DFT results

| formula | space group | case | method | remark | result | experiment |
|---|---|---|---|---|---|---|
| RhSi (110)/Sc₂Te₃ (001) | - | - | r²SCAN+rVV10 | - | shortest interfacial contact distance 2.52 Å; dipole potential step across the interface 0.537 eV | - |
| orthorhombic Al1 H2 Na1 | Cmcm, orthorhombic | - | PET-OMat-S (machine-learned potential) | - | formation energy per atom -0.12 eV atom⁻¹ | - |
| hexagonal MoS₂ (moly disulfide) | P6₃/mmc, hexagonal | hydrogen interstitial, in the growth limit that most favours this defect | r²SCAN+rVV10 with HSE06 band edges | The perfect crystal gains by a distortion that a defect or a carrier set off in another calculation, so it is probably unstable at 0 K, and these numbers are for the undistorted form | midgap formation energy 1.82 eV | - |
| rhombohedral O4 Pu1 Sc1 | R-3m, rhombohedral | - | r²SCAN+U | - | fully spin-polarised energy range at the top of the valence band 0.67 eV; spin splitting between the conduction band edges 1.09 eV | - |
| tetragonal In5 La1 Y4(001) surface | P4/mmm, tetragonal | terminated by half a plane of La, with In beneath | DFT-r2SCAN | - | La surface-atom displacement along the outward normal, referenced to the slab center -0.36 Å | - |
| Hf2Pt9Sn | P4/mmm | - | DFT-r2SCAN | - | electric field gradient Vzz at Sn 2.48 ×10²¹ V/m²; Sn quadrupolar asymmetry parameter ηQ 0.00 | - |
| triclinic As4 B2 Ge1 O13 Si1 | P1, triclinic | - | DFT-HSE06 | - | V/N 18.3 Å³ per atom | - |
| hexagonal MnS₂ (manganese disulphide) | P6₃mc, hexagonal | biaxial ε∥ = -1.2%, (0001) plane | DFT-HSE06 | - | maximum site-projected spin moment 3.334 μB | unstrained MnS2 (pyrite, Pa-3): ordered moment 5 μB (for Mn) |
| monoclinic Br6 Ga1 U1 | C2/m, monoclinic | - | r²SCAN+rVV10 | - | electric field gradient Vzz at Ga 1.40 ×10²¹ V/m²; Ga quadrupolar asymmetry parameter ηQ 0.79; Ga quadrupolar coupling magnitude 5.78 MHz; highest-frequency Ga NQR line 3.18 MHz | - |
| tetragonal Al4 Sr1 | I4/mmm, tetragonal | - | DFT-r2SCAN | - | interband ε2 at 0.5 eV 23; interband ε2 at 0.75 eV 19; interband ε2 at 1 eV 20; interband ε2 at 1.25 eV 20; interband ε2 at 1.5 eV 23; interband ε2 at 2 eV 32 | - |
| hexagonal Au1 P1 Sr1 | P6₃/mmc, hexagonal | lead at the gold position, 1/8 substitution | mBEEF | doubtful: it includes the strain energy of another functional's geometry | substitutional energy 2.41 eV | - |
| ZnGa₂Se₄ (001)/La₂O₂S (01-11) | - | - | r²SCAN+rVV10 | - | separation work 1.04 J m⁻²; shortest interfacial contact distance 1.91 Å; dipole potential step across the interface 2.44 eV | - |
| tetragonal Be1 Cd1 S2 | I-42d, tetragonal | - | DFT-r2SCAN | - | one-dimensional rms displacement of Cd atoms at 0 K 0.043 Å; one-dimensional rms displacement of Be atoms at 0 K 0.068 Å; one-dimensional rms displacement of S atoms at 0 K 0.049 Å | - |
| cubic Co1 Pa1 Pb1 | F-43m, cubic | - | DFT-r2SCAN | - | V/N 22.0 Å³ per atom | - |
| hexagonal BaBr2 | P-62m | (10-10) surface, 7.3 Å film | DFT-r2SCAN | - | surface ionization potential (IP) 7.39 eV | - |
| hexagonal Pd2 Sb1 Y1(11-20) surface | P6₃/mmc, hexagonal | d_slab = 11.3 Å | DFT-PBEsol | - | specific surface energy 1.26 J m⁻² | - |